Simulation summary

According to r2SCAN+rVV10, monoclinic Cl3 Tc1 (space group C2/m) has a 1D u_rms(Tc) at 298 K of 0.095 Å and a 1D u_rms(Cl) at 298 K of 0.116 Å.

According to HISS, tetragonal Al1 Mn1 (space group P4/mmm) (at p = 10 GPa) (remark: doubtful) has a lowest Γ-point phonon frequency excluding acoustic modes (imaginary reported as negative) of 322.1 cm^-1.

At the r2SCAN+rVV10 level, monoclinic Cr1 Se4 Ti1 (space group P2/m) shows an abs(C_Q) for Ti of 14.2 MHz and a maximum titanium nuclear quadrupole resonance (NQR) frequency of 3.03 MHz.

According to r2SCAN + spin-orbit coupling, holes in trigonal Al12 Ca1 O27 Si4 (space group P-3) (remark: The holes are so heavy that they may hop rather than move in bands, which the calculation assumes) has a S at carrier concentration 1e+18 cm⁻³ and T = 900 K of 881 μV K⁻¹, a S at carrier concentration 1e+19 cm⁻³ and T = 900 K of 683 μV K⁻¹, a S at carrier concentration 1e+20 cm⁻³ and T = 900 K of 484 μV K⁻¹ and a S at carrier concentration 1e+21 cm⁻³ and T = 900 K of 286 μV K⁻¹.

According to HSE06, monoclinic ordered Cs₂.₅K₀.₅H₂F (space group C2/m) has a mean atomic volume of 29.3 Å³/atom.

At the r2SCAN level, orthorhombic Ag1 As1 Pt1 S2 (space group Cmc2₁) shows a C44 of 4.6 GPa, a C55 of 37.3 GPa and a C66 of 28.3 GPa.

According to r2SCAN+rVV10, the 237Np Mössbauer spectrum of orthorhombic Li1 Np1 Se4 U1 (space group Imma) has an isomer shift at Np nuclei (NpAl₂ standard) of 17 mm/s.

At the HSE06 level, trigonal Li4 P2 S6 (space group P-3m1) shows a high-frequency dielectric constant of 4.83, an index of refraction (n) of 2.20, a birefringence of 0.192, a below-gap reflectance of 0.140 and an optical polarizability of 28.4 Å³ per formula unit.

According to HSE06, as a correction to r2SCAN+rVV10, the (010) surface of Ra2CdO3 (space group Imm2) (atoms: as cut) has a surface HSE06 ionization potential of 3.63 eV and a surface electron affinity χ calculated with HSE06 of 1.79 eV.

According to r2SCAN+rVV10, CaInP (space group P4/nmm) has an abs(C_Q) for In of 430 MHz, a maximum indium nuclear quadrupole resonance (NQR) frequency of 71.7 MHz, an EFG V_zz (P) of 4.48 ×10²¹ V/m² and a phosphorus electric field gradient (EFG) asymmetry parameter of 0.00.

At the r2SCAN+U level, monoclinic Ca5 Fe1 Mn7 O24 Sr3 (space group Cm) shows a magnetic polarization J of 0.19 T and an electron spin polarisation at ε_F of 68 %.

At the r2SCAN+rVV10 level, monoclinic Fe1 Fr1 Se2 (space group C2/c) shows a net magnetic moment μ of 0.00 μ_B/atom.

At the r2SCAN level, tetragonal Ba2 In1 Sr1 (space group P4mm) (remark: metallic, and in good metals electrons carry most of the heat) shows a carrier thermal conductivity at 300 K according to the Wiedemann–Franz law of 7.2 W/m·K, a bulk/shear modulus ratio of 1.47, a longitudinal acoustic velocity of 2.65 km/s, a transverse sound velocity of 1.58 km/s, an average sound velocity of 1.75 km/s, a θ_D of 142 K and a κ_ph,min of 0.24 W/m·K.

According to r2SCAN with HSE06 band edges, the Cl_O defect in orthorhombic K1 O13 P4 Ta1 (space group P2₁2₁2₁) (lattice site 4a (0.1 0.4 0.92), growth environment most favourable for its incorporation) (remark: further charges may be stable) has a defect formation energy at the valence band maximum (q = +1) of -3.08 eV, a defect formation energy at the valence band maximum (q = 0) of 0.82 eV and a defect formation energy at the valence band maximum (q = -1) of 6.41 eV.

According to r2SCAN, YSeS (space group Pmmn) (2 + 2 superlattice) (remark: doubtful) has an average electron effective mass of 0.34 m0.

According to r2SCAN, orthorhombic Al2 Ge1 La2 S8 (space group Cmc2₁) (temperature: 300 K) has a median mean free path of heat-carrying phonons of 48 nm, a thermal-conductivity-weighted median phonon group velocity of 2.4 km/s and a median lifetime of the phonons responsible for heat conduction of 16 ps.

According to r2SCAN, tetragonal Au2 Rh2 Ti3 (space group I4/mmm) has an incompressibility of 166 GPa.

According to r2SCAN+rVV10, amorphous Sn₁₉.₃Hf₇.₉Al₇.₃O₆₅.₅ (remark: a learned potential made the glass) has a density ρ of 6.68 g/cm³.

At the MACE-MPA-0 (machine-learned potential) level, the neutral V_Zn defect in tetragonal Al1 Ba4 Zn1 (space group P4/mmm) (24-atom cell, chemical potentials of the pure elements) shows an E_f of 0.72 eV.

At the HSE06 level, rhombohedral F8 S1 Si1 (space group R3m) shows a theoretical band gap E_g of 7.12 eV.

At the r2SCAN+rVV10 with HSE06 band edges level, the Hᵢ defect in rhombohedral BiI₃ (optimal growth conditions for forming the defect) (remark: further charges may be stable) shows a defect formation energy at the valence band maximum (q = +1) of 0.17 eV and a defect formation energy at the valence band maximum (q = -1) of 3.88 eV.

At the r2SCAN level, orthorhombic Ni1 Pt5 Rh2 (space group Fmmm) shows a density of states at the Fermi energy including spin-orbit interaction of 1.14 per eV per atom and a spin-orbit-corrected cohesive energy E_coh of 5.15 eV atom⁻¹.

According to HSE06 + spin-orbit coupling, the Al₀.₇₅Ga₀.₂₅N–Al₀.₆₂₅Ga₀.₃₇₅N heterointerface, strained to AlN (0001) (remark: this method failed a lab check: barrier for holes) has a ΔE_v (Al₀.₇₅Ga₀.₂₅N relative to Al₀.₆₂₅Ga₀.₃₇₅N) of -0.165 eV.

At the r2SCAN level, NdCrS3 (space group Pnma) shows a mean atomic volume of 19.2 Å³/atom.